Calculations on Au<sub>5</sub>GeZn<sub>4</sub> (space group P4/mmm, no. 123) with PBEsol yield a unit cell volume (Z = 1) of 158.2 Å³ and a volume per atom of 15.82 Å³.